With r2SCAN, we obtain for LaYSi3 in Cmcm a volume per atom of 21.6 Å³ per atom.
With PBEsol, we obtain for Sr2PdGa3 in P63/mmc a volume per atom of 21.2 Å³ per atom.
Calculations on Pd7Ni2Sn2Sb in P-3m1, trigonal (at 12 GPa) with r2SCAN yield a volume per atom of 14.6 Å³ per atom.
Calculations on MgCdTe2 in Pm with r2SCAN+rVV10 yield a volume per atom of 34.2 Å³ per atom.
Calculations on WRh in Amm2, orthorhombic with r2SCAN yield a volume per atom of 14.9 Å³ per atom.
With r2SCAN, we obtain for Ca3Ir2Si4 in C2/m, monoclinic a volume per atom of 19.6 Å³ per atom.
With r2SCAN+rVV10, we obtain for RbIn4I5 in I4/m, tetragonal (+1.5% biaxial strain in the (001) plane) a volume per atom of 43.6 Å³ per atom.
Calculations on Ca2AlTaO6 in P21/c, monoclinic with r2SCAN yield a volume per atom of 11.1 Å³ per atom.
Calculations on AcZn2AlSi in Imm2, orthorhombic with r2SCAN yield a volume per atom of 20.3 Å³ per atom.
Calculations on Ba2AgAuPb12 in I4/mmm, tetragonal with PET-OMAD-S (machine-learned potential) yield a volume per atom of 32.5 Å³ per atom.
Calculations on Sr2ScO3F in P4/nmm, tetragonal with PBEsol yield a volume per atom of 14.9 Å³ per atom.
With r2SCAN, we obtain for Ti5NbRh6 in Immm a volume per atom of 14.8 Å³ per atom.
Calculations on BaMgSbH in P3m1, trigonal with r2SCAN+rVV10 yield a volume per atom of 25.3 Å³ per atom.
Calculations on Ni2SbPO8 in Imm2, orthorhombic with SevenNet-0 (machine-learned potential) yield a volume per atom of 10.0 Å³ per atom.
With SevenNet-l3i5+D3(BJ) (machine-learned potential), we obtain for YCd2NbO6 in R3, rhombohedral a volume per atom of 13.5 Å³ per atom.
With r2SCAN, we obtain for Sc8Se in P-62m a volume per atom of 23.4 Å³ per atom.